Computed values

crystal & symmetry & case & method & remark & result & measured \\
\hline
orthorhombic Pd$_5$Ga & Cmmm, No. 65 & - & r2SCAN & - & energy above hull 22 meV/atom; cohesive energy 4.22 eV/atom; states at Fermi level 0.90 per eV per atom; unenhanced Sommerfeld coefficient 12.66 mJ/(mol K²); density 11.32 g/cm³ & - \\
La2Pd2SnP & P-6m2 & - & r2SCAN & - & energy above hull 67 meV/atom; cohesive energy 4.93 eV/atom; states at Fermi level 0.41 per eV per atom; unenhanced Sommerfeld coefficient 5.82 mJ/(mol K²); density 7.46 g/cm³; formation energy with spin-orbit coupling -1.146 eV/atom & - \\
orthorhombic VPt$_5$ & Cmmm, No. 65 & - & PBEsol+DMFT & - & electronic heat capacity coefficient γ 28.050 mJ/(mol K²) & - \\
monoclinic CrP$_2$O$_8$ & C2/c, No. 15 & - & r2SCAN & - & vibrational entropy (50 K) 9 J/(mol K); vibrational entropy (100 K) 34 J/(mol K); vibrational entropy (200 K) 99 J/(mol K); vibrational entropy (298 K) 158 J/(mol K); vibrational entropy (600 K) 302 J/(mol K); vibrational entropy (1000 K) 430 J/(mol K) & - \\
hexagonal Mn$_2$GeC & P6$_3$/mmc, No. 194 & - & r2SCAN & - & energy above hull 69 meV/atom; cohesive energy 4.56 eV/atom; states at Fermi level 0.12 per eV per atom; unenhanced Sommerfeld coefficient 1.12 mJ/(mol K²); density 7.20 g/cm³ & - \\
tetragonal LiMg$_2$Pt$_5$ & I4/mmm, No. 139 & - & r2SCAN & - & energy above hull 0.0 meV/atom; cohesive energy 4.89 eV/atom; states at Fermi level 0.56 per eV per atom; unenhanced Sommerfeld coefficient 10.64 mJ/(mol K²); density 14.36 g/cm³; formation energy with spin-orbit coupling -0.682 eV/atom & - \\
fergusonite LuNbO$_4$ & - & - & r2SCAN & - & isochoric heat capacity (50 K) 18.6 J/(mol K); isochoric heat capacity (100 K) 49.2 J/(mol K); isochoric heat capacity (200 K) 90.6 J/(mol K); isochoric heat capacity (298 K) 113.4 J/(mol K); isochoric heat capacity (600 K) 138.0 J/(mol K); isochoric heat capacity (1000 K) 145.2 J/(mol K) & - \\
RhPtGa4 & I41/amd & - & r2SCAN & - & energy above hull 52 meV/atom; cohesive energy 4.30 eV/atom; states at Fermi level 0.39 per eV per atom; unenhanced Sommerfeld coefficient 5.58 mJ/(mol K²); density 9.37 g/cm³; formation energy with spin-orbit coupling -0.544 eV/atom & - \\
rhombohedral Na$_6$AgF$_{12}$ & R$\bar{3}$, No. 148 & - & r2SCAN & - & energy above hull 44 meV/atom; cohesive energy 3.16 eV/atom; states at Fermi level 0.13 per eV per atom; unenhanced Sommerfeld coefficient 5.9 mJ/(mol K²); density 3.01 g/cm³ & - \\
monoclinic La$_{12}$Co$_5$Rh & C2/m, No. 12 & - & r2SCAN+rVV10 & - & energy above hull 116 meV/atom; cohesive energy 4.55 eV/atom; states at Fermi level 1.00 per eV per atom; unenhanced Sommerfeld coefficient 42.3 mJ/(mol K²); density 6.31 g/cm³ & - \\
ZrTa3N6 & P21/m & - & r2SCAN & - & energy above hull 27 meV/atom; cohesive energy 7.21 eV/atom; states at Fermi level 0.17 per eV per atom; unenhanced Sommerfeld coefficient 3.9 mJ/(mol K²); density 10.88 g/cm³; formation energy with spin-orbit coupling -1.377 eV/atom & - \\
InTa2Se4 & Imm2 & - & r2SCAN+rVV10 & - & energy above hull 3 meV/atom; cohesive energy 5.13 eV/atom; states at Fermi level 0.37 per eV per atom; unenhanced Sommerfeld coefficient 6.09 mJ/(mol K²); density 7.72 g/cm³; formation energy with spin-orbit coupling -0.822 eV/atom & - \\
rhombohedral Ni$_3$S$_4$ & R$\bar{3}$m, No. 166 & - & PBEsol+DMFT & - & electronic heat capacity coefficient γ 7.637 mJ/(mol K²) & - \\
cubic CuIn$_2$ & Fm$\bar{3}$m, No. 225 & - & r2SCAN & - & heat capacity at constant pressure at 300 K 76.02 J/(mol K); entropy at 298.15 K 126.09 J/(mol K) & - \\
hexagonal InSiPS$_2$ & P6$_3$mc, No. 186 & - & PET-MAD, harmonic, on a structure that the potential relaxed and DFT didn't & - & ratio of the lowest phonon gap's upper edge to its lower (1 if there is no gap) by a learned potential 1.08; zero-point energy by a learned potential 47.4 meV per atom; vibrational entropy at 298 K by a learned potential 139.5 J/(mol K) & - \\
NiAu & - & (001) film, about 14 Å thick, with Ag for the outermost Au & PBEsol+DMFT & - & electronic heat capacity coefficient γ 15.772 mJ/(mol K²) & - \\
1T-NbSe$_2$ & - & - & PBEsol+DMFT & - & electronic heat capacity coefficient γ 5.049 mJ/(mol K²) & NbSe2 (2H, P63/mmc): Sommerfeld coefficient 18.51 mJ/(mol K²) \\
tetragonal LaRuGeF & P4/nmm, No. 129 & - & r2SCAN & - & energy above hull 28 meV/atom; cohesive energy 5.71 eV/atom; states at Fermi level 0.28 per eV per atom; unenhanced Sommerfeld coefficient 2.68 mJ/(mol K²); density 7.58 g/cm³ & - \\
antiperovskite Ca$_3$SnO & - & - & r2SCAN & - & isochoric heat capacity (50 K) 30.5 J/(mol K); isochoric heat capacity (100 K) 71.0 J/(mol K); isochoric heat capacity (200 K) 104.5 J/(mol K); isochoric heat capacity (298 K) 114.5 J/(mol K); isochoric heat capacity (600 K) 122.0 J/(mol K); isochoric heat capacity (1000 K) 124.0 J/(mol K) & - \\
CuO2F & C2221 & -3% biaxial strain in the (001) plane, other dimensions held & PBEsol+DMFT & - & electronic heat capacity coefficient γ 2.348 mJ/(mol K²) & - \\
tetragonal BiScNbO$_6$ & P4$_2$nm, No. 102 & - & r2SCAN & - & energy above hull 92 meV/atom; cohesive energy 5.83 eV/atom; states at Fermi level 0.18 per eV per atom; unenhanced Sommerfeld coefficient 3.78 mJ/(mol K²); density 6.33 g/cm³; formation energy with spin-orbit coupling -2.461 eV/atom & - \\
Mo$_{80}$Si$_{20}$ glass (at.%) & - & - & r2SCAN & a learned potential made the glass & vibrational entropy at 300 K 3.63 k_B per atom; zero-point energy 37.3 meV/atom & - \\
monoclinic Sr$_3$Zn$_2$Ga$_4$ & C2/m, No. 12 & - & r2SCAN & - & energy above hull 15 meV/atom; cohesive energy 2.66 eV/atom; states at Fermi level 0.60 per eV per atom; unenhanced Sommerfeld coefficient 12.69 mJ/(mol K²); density 4.86 g/cm³ & - \\
monoclinic NiPdZn$_4$ & C2/m, No. 12 & - & r2SCAN & - & energy above hull 52 meV/atom; cohesive energy 2.72 eV/atom; states at Fermi level 0.31 per eV per atom; unenhanced Sommerfeld coefficient 4.44 mJ/(mol K²); density 9.00 g/cm³ & - \\